DFT results

| formula | space group | system | functional | result |
|---|---|---|---|---|
| CuAl2PS2 | I-4m2, tetragonal | - | DFT (r2SCAN) | density 3.09 g/cm³; energy above competing phases 20 meV/atom; cohesive energy 4.27 eV/atom |
| V2OF5 | P1, triclinic | - | r2SCAN+U | elastic constant (C24) -12.8 GPa; elastic constant (C25) -0.1 GPa; elastic constant (C26) -2.4 GPa; elastic constant (C34) 2.9 GPa; elastic constant (C35) 0.0 GPa; elastic constant (C36) 0.3 GPa |
| KCeAuTe3 | P21/m, monoclinic | - | r2SCAN+rVV10 | nearest neighbours (Au–Te) 2.77 Å; nearest neighbours (Ce–Te) 3.05 Å; nearest neighbours (K–Te) 3.49 Å |
| Bi2MnTe4 | R-3m, rhombohedral | - | hybrid DFT (HSE06) | hole mass in the heaviest direction 0.52 m_e; hole density of states mass 0.49 m_e; effective density of valence states at 300 K 8.6e+18 per cm³ |
| ScAlTe3 | Cmc21, orthorhombic | H at an interstitial site (H_{i}) | the study of a defect (r2SCAN+rVV10, against HSE06's band edges) | defect's formation energy in mid-gap, under the growth that favours it 1.46 eV |
| C2H14F2Fe2N2O10S2 | P-1, triclinic | - | r2SCAN+U+rVV10 | elastic constant (C24) -2.9 GPa; elastic constant (C25) 3.6 GPa; elastic constant (C26) 1.3 GPa; elastic constant (C34) -2.1 GPa; elastic constant (C35) 0.3 GPa; elastic constant (C36) -4.2 GPa |
| BeSnAsP | I212121, orthorhombic | C incorporated on the As sublattice (C_{As}), at the defect's most favorable μ limit | r2SCAN with HSE06 band edges | formation energy with Fermi level in mid gap 2.12 eV |
| Co2PdPt | P4/nmm, tetragonal | - | DFT (r2SCAN) | magnetisation 1.04 T; spin polarisation at Fermi level -56 % |